r2SCAN run on Al₂DySi₂ (space group #164) finished: wavelength (dip in reflectance) = 600 nm, reflectance (dip in reflectance) = 45 %
r2SCAN run on CaSb3O(PO4)3 (space group P21/m) finished: electrons per atom (filled shells, Sb 5s) = 1.7, band centre from the valence band top (filled shells, Sb 5s) = -6.62 eV, electrons per atom (filled shells, Sb 5p) = 1.4, band centre from the valence band top (filled shells, Sb 5p) = -5.81 eV, electrons per atom (filled shells, P 3p) = 1.1, band centre from the valence band top (filled shells, P 3p) = -6.63 eV
r2SCAN run on PdNi₂V₂ (space group #127) finished: volume = 12.6 Å³/atom
BEEF-vdW run on tetradymite Bi₂Te₂S finished: lowest optical phonon at the zone centre (negative if imaginary) = 32.21 cm⁻¹
r2SCAN+rVV10 run on Ni(111) bonded to tetragonal zirconia-type ZrO₂(101) finished: spacing = 1.63 Å
r2SCAN shifted to the HSE06 gap run on InCu₂BS₄ (space group #82) finished: calculated onset above band gap = 0.02 eV, onset of direct absorption at 10 per μm = 3.13 eV, direct absorption at 589 nm = 0.00 per μm, efficiency of an ideal solar cell 0.5 μm thick by direct absorption = 12.7 %
r2SCAN run on Pt₂MoGeSi₂ (space group #26) finished: mean Bader charge (Mo) = 0.46 e, mean Bader charge (Pt) = -1.12 e, mean Bader charge (Ge) = 0.04 e, mean Bader charge (Si) = 0.87 e
HSE06 run on (10-10)-oriented Pt₃Fe surface (space group #194), t_film = 9.5 Å finished: density of states within about 0.2 eV of the Fermi level = 0.369 states/eV per atom, spin polarisation near the Fermi level = -40.95 %, largest spin moment on one atom = 3.808 μB
r2SCAN+rVV10 run on Bi₄Ca₈H₂O (space group #139) finished: distance to the next valence band = 0.08 eV
r2SCAN+rVV10 run on C12H14N2O3S3 (space group P-1) finished: electrons per atom (filled shells, N 2p) = 3.5, band centre from the valence band top (filled shells, N 2p) = -4.50 eV, electrons per atom (filled shells, S 3p) = 3.0, band centre from the valence band top (filled shells, S 3p) = -4.21 eV
r2SCAN+D3(BJ) run on NbWMo2Se8 (space group Pmm2) finished: lowest optical phonon at the zone centre (negative if imaginary) = 24.34 cm⁻¹
DD-RSH-CAM run on PrLiO₂ (space group #14), iron on the lithium site (Fe_Li) (remark: further charges may be stable; 4f levels left out) finished: transition level above valence band (0/-1) = 5.78 eV, transition level below conduction band (0/-1) = 0.45 eV